Calculated properties

In the lab, CaN6 (Fddd) shows a formation enthalpy of 3.5 kcal/mol (298 K). CaN₆ (space group Fddd) was studied in SevenNet-0 (machine-learned potential), where its ΔEf equals -0.23 eV atom⁻¹.
Within DFT-r2SCAN, IrLaSbO (space group P4/nmm) is found to have a color coordinate L* of 71, a redness (a*) of -5, a CIE 1976 b* coordinate of 10 and a CIE 1976 a,b chroma of 11.
Within DFT (LDA), Rb2Cd2SnTe4 (space group C2/m) (remark: doubtful) is found to have a directionally averaged hole effective mass (harmonic mean) of 0.615 m0.
Within PBEsol+DMFT at 600 K with a fixed double counting, paramagnetic, Pd₉Ni₂MgTe₂ (space group P4mm) is found to have an energy gap from paramagnetic DMFT of 0.0 eV, a largest single-axis instantaneous local moment from dynamical mean-field theory of 1.08 Bohr magnetons and a largest screened local moment along one axis from paramagnetic DMFT of 0.77 Bohr magnetons.
Within r2SCAN+rVV10, MnAs₄S₇ (space group C2/m) is found to have an E_hull of 66 meV per atom, an atomisation energy per atom of 3.36 eV atom⁻¹ and a calculated density of 3.85 g/cm^3.
FeP₂O₇ (space group P2₁) was studied in r2SCAN+U, where its electron effective mass mn* (density of states) equals 5.6 m0, its effective density of states in the conduction band at 300 K equals 3.3e+20 cm^-3, its energy separation to the next conduction band of the same spin equals 2.77 eV, its hole effective mass equals 3.9 m0, its density-of-states mass md* for holes equals 5.0 m0 and its effective density of states for holes at T = 300 K equals 2.8e+20 cm^-3.
Within DFT-r2SCAN, Zn₄CuCaBaGe₃ (space group P-4m2) (periodic 2/2 multilayer) is found to have a ΔEf of -0.35 eV atom⁻¹.
P63mc GaN(10-10) on P-3m1 MgCl2(0001) was studied in r2SCAN+rVV10, where its ideal work of separation (W_sep) equals 0.282 J/m^2, its minimum interfacial distance equals 3.32 angstrom and its interface dipole barrier equals 0.268 eV.
Within DFT-r2SCAN, a neutral Rb vacancy (14-fold site) in Rb5NaO2Te (space group P4/mmm) (36-atom cell) is found to have a greatest distance moved by any host atom of 0.248 angstrom.
PbCdCu₂Te₄ (space group I-42m) was studied in MACE-MPA-0 (machine-learned potential), where its lowest zone-center optical phonon frequency (negative if imaginary) equals 36.33 1/cm.
Within DFT-HSE06, CaO₂ (calcium peroxide) (space group Immm) is found to have a calculated direct gap Eg^dir of 4.65 eV and a calculated fundamental gap including spin–orbit effects of 4.13 eV.
Within DFT-r2SCAN, Na₇Al(CO₃)₂(HCO₃)₂F₄ (space group P-1) is found to have a calculated energy band gap of 5.77 eV.
Within r2SCAN+rVV10, Ti2Nb4Hg4Al2C3 (space group R-3m) is found to have a ΔEf of -0.51 eV atom⁻¹.
Within DFT-PBEsol, InBiS₃ (space group R-3) is found to have a ΔEf of -0.46 eV atom⁻¹.
Within DFT-r2SCAN, Rh₃BaSi₂ (space group Imma) is found to have an ε″ (interband, 3 eV) of 10 and an ε″ (interband, 5 eV) of 6.9.
Within optB88-vdW, Cs2LiInF6 (space group P-3m1) is found to have a calculated energy band gap of 5.29 eV.